DFT results

compound & symmetry & method & result \\
\hline
HgZnSeTe & P3m1, no. 156 & r²SCAN & unit cell volume (4 atoms) 115.8 Å³; volume per atom 28.96 Å³ \\
Bi4O7 & P21 & r2SCAN+rVV10 & unit cell volume 334.2 Å³; number of atoms in the cell 22 \\
TiSn$_3$S$_3$Se$_5$ & P3m1, no. 156 & LDA & cell volume 271.2 Å³; number of formula units Z 1 \\
As$_8$Te$_3$ & R$\bar{3}$m, no. 166 & r2SCAN+D3(BJ) & unit cell volume (hexagonal axes, Z = 3) 796.6 Å³; volume per atom 24.14 Å³ \\
Hf$_4$CN & Cmmm, no. 65 & GGA-PBEsol & cell volume V (Z = 2) 186.2 Å³ \\
Y5Sc3As7P & R3m & GGA-PBEsol & unit cell volume (hexagonal axes, 48 atoms) 1060 Å³ \\
BeBr2 & Ibam & GGA-PBE & unit cell volume 430.8 Å³; number of atoms in the cell 12 \\
Nb$_2$TiHfO$_8$ & Pmmm, no. 47 & GGA-PBEsol & unit-cell volume 138.8 Å³; number of formula units Z 1 \\